Crystal, Space group, Case, Method, Mean sizes of spin moments in atomic spheres (Mn) [μB]
NbₓMn₁₋ₓB₂ (x = 0.25), P6/mmm, random alloy, r2SCAN meta-GGA, 3.07